First-principles data

r2SCAN's bands fitted to HSE06's (with spin-orbit coupling) predicts that In3AsTe3 [R3m] (temperature: 300, bands: hse06, carriers: holes, doping: 19) has a band gap of the bands used, in HSE06 with spin-orbit coupling of 1.31 eV. r2SCAN's bands fitted to HSE06's (with spin-orbit coupling) gives Li2Mg2Se3 [R-3m] (temperature: 300, bands: hse06, carriers: holes, doping: 19) a band gap of the bands used, in HSE06 with spin-orbit coupling of 3.55 eV. r2SCAN's bands fitted to HSE06's (with spin-orbit coupling) predicts that Ba2ZnS3 [Pnma] (temperature: 300, bands: hse06, carriers: holes, doping: 19) has a band gap of the bands used, in HSE06 with spin-orbit coupling of 2.91 eV. r2SCAN's bands fitted to HSE06's (with spin-orbit coupling) predicts that InGa2AsTe3 [Cm] (temperature: 300, bands: hse06, carriers: holes, doping: 19) has a band gap of the bands used, in HSE06 with spin-orbit coupling of 1.11 eV. r2SCAN's bands fitted to HSE06's (with spin-orbit coupling) gives PdGeS3 [C2/m] (temperature: 300, bands: hse06, carriers: holes, doping: 19) a band gap of the bands used, in HSE06 with spin-orbit coupling of 2.67 eV. r2SCAN's bands fitted to HSE06's (with spin-orbit coupling) predicts that ZnBe4S5 [Cmc21] (temperature: 300, bands: hse06, carriers: holes, doping: 19) has a band gap of the bands used, in HSE06 with spin-orbit coupling of 4.72 eV. r2SCAN's bands fitted to HSE06's (with spin-orbit coupling) gives La3InAl2H18 [P-3] (temperature: 300, bands: hse06, carriers: holes, doping: 19) a band gap of the bands used, in HSE06 with spin-orbit coupling of 3.13 eV. r2SCAN's bands fitted to HSE06's (with spin-orbit coupling) gives GeP2 [Pbam] (temperature: 300, bands: hse06, carriers: holes, doping: 19) a band gap of the bands used, in HSE06 with spin-orbit coupling of 1.77 eV.